DFT results

1. Li2TiO3 (Cmmm): WC unit-cell volume 111.3 Å³, number of atoms in the cell 12
2. rhombohedral C5 Hf8 (R-3m, rhombohedral): PBE unit-cell volume (hexagonal axes, Z = 3) 597.4 Å³, volume per atom 15.32 Å³
3. rhombohedral S2 Sn1 (R-3m, rhombohedral): r2SCAN+rVV10 unit-cell volume (hexagonal axes) 623.4 Å³, number of atoms in the cell 27
4. Cd2HgS3 (I4/mmm): PBEsol unit-cell volume 240.0 Å³, number of atoms in the cell 12
5. hexagonal-diamond Ge (P63/mmc): PBE unit-cell volume 95.32 Å³, number of atoms in the cell 4
6. ScAu4 (I4/m): LAK unit-cell volume (10 atoms) 190.8 Å³
7. cubic Cd1 Na3 (Fm-3m, cubic): PBEsol unit-cell volume 454.4 Å³, number of formula units Z 4
8. monoclinic Li1 O4 P1 Zn1 (Cc, monoclinic): r2SCAN+D3 unit-cell volume (224 atoms) 2623 Å³